[r2SCAN] NiIrPt6 in I4/mmm, no. 139: states at the Fermi level = 1.13 per eV per atom
[r2SCAN] Ca5In2Si2 in Cmce: states at the Fermi level = 0.63 per eV per atom
[r2SCAN] Ir2CrGa in I4/mmm: states at the Fermi level = 0.28 per eV per atom
[r2SCAN] Y2TiPt4Al3 in P-4m2, no. 115: states at the Fermi level = 0.63 per eV per atom
[r2SCAN] ScNb2Al4 in I4/mmm, no. 139: states at the Fermi level = 0.36 per eV per atom
[r2SCAN] Pd4Cu5 in I4/mmm, no. 139: states at the Fermi level = 0.48 per eV per atom
[r2SCAN] Ca2Sn3 in P4/mbm, no. 127: states at the Fermi level = 0.42 per eV per atom
[r2SCAN] TaPt6In in P4/mmm: states at the Fermi level = 0.14 per eV per atom
[r2SCAN] La3Ni2Pd2Ge4 in Immm: states at the Fermi level = 0.65 per eV per atom
[r2SCAN] ordered ScMg0.5Zn1.5 in P-3m1, no. 164: states at the Fermi level = 0.54 per eV per atom
[r2SCAN] LaPtCuGe2 in P4/nmm: states at the Fermi level = 0.36 per eV per atom
[r2SCAN] Cr3NiB6 in Amm2: states at the Fermi level = 0.40 per eV per atom
[r2SCAN] MnFe4IrSi2 in P-4m2, no. 115: states at the Fermi level = 0.46 per eV per atom
[r2SCAN+rVV10] Hg2NbCl5 in I4mm: states at the Fermi level = 0.23 per eV per atom
[r2SCAN] Nb2WGa2 in P4/mbm, no. 127: states at the Fermi level = 0.31 per eV per atom
[r2SCAN] CaIn6Bi in Cmmm: states at the Fermi level = 0.50 per eV per atom
[r2SCAN] Sr2MgCu4Zn3 in P-4m2, no. 115: states at the Fermi level = 0.45 per eV per atom
[r2SCAN] Li2La3In4 in C2/m, no. 12: states at the Fermi level = 0.23 per eV per atom
[r2SCAN] Ba3LaAu4 in Pm, no. 6: states at the Fermi level = 0.72 per eV per atom
[r2SCAN+rVV10] CrGeON in P4/nmm, no. 129: states at the Fermi level = 0.17 per eV per atom
[r2SCAN] Pd3Bi2As in Cmc21, no. 36: states at the Fermi level = 0.40 per eV per atom
[r2SCAN] alpha-Ti3SiC2: states at the Fermi level = 0.36 per eV per atom
[r2SCAN] VW2Si6 in C222, no. 21: states at the Fermi level = 0.24 per eV per atom
[r2SCAN] Mg2NbPd8 in C2/m: states at the Fermi level = 0.56 per eV per atom
[r2SCAN] Y2Au5Al8Si2 in Cmmm, no. 65: states at the Fermi level = 0.34 per eV per atom
[r2SCAN] WRh2 in Pnma, no. 62: states at the Fermi level = 0.49 per eV per atom
[r2SCAN] Ca2MnNi4As3 in P-4m2: states at the Fermi level = 0.54 per eV per atom
[r2SCAN] Mg2Pd2Zn3 in C2/m, no. 12: states at the Fermi level = 0.35 per eV per atom
[r2SCAN+rVV10] Co2AsTe2 in P63/mmc, no. 194: states at the Fermi level = 0.47 per eV per atom
[r2SCAN] Hf2Fe3Ga4 in Fmmm: states at the Fermi level = 0.34 per eV per atom
[r2SCAN] SrPtIn2 in Cmcm, no. 63: states at the Fermi level = 0.41 per eV per atom
[r2SCAN] Y5Al2Ge in I4/mcm, no. 140: states at the Fermi level = 0.67 per eV per atom